First-principles data

crystal	space group	case	method	PBEsol energy relative to the mixture of competing phases [meV atom⁻¹]
orthorhombic Sr(N3)2	Fddd	compare: mixture	PBEsol against the same mixture	4
LiAl(SO4)2	P-4	compare: mixture	PBEsol against the same mixture	51
cubic LiPtAl2	Fm-3m	compare: mixture	PBEsol against the same mixture	-29
monoclinic PbBe(OH)4	P21	compare: mixture	PBEsol against the same mixture	46
ZrOsP	P-62m	compare: mixture	PBEsol against the same mixture	-22
tetragonal BaLa2MgO5	I4/mcm	compare: mixture	PBEsol against the same mixture	30
Hf2S	P63/mmc	compare: mixture	PBEsol against the same mixture	-7
orthorhombic Fe3As2P4	Pnnm	compare: mixture	PBEsol against the same mixture	19
cubic ScTiPt2	Fm-3m	compare: mixture	PBEsol against the same mixture	119
orthorhombic K2PtP2	Cmcm	compare: mixture	PBEsol against the same mixture	25
rhombohedral K4CrSe2Cl3	R-3m	compare: mixture	PBEsol against the same mixture	48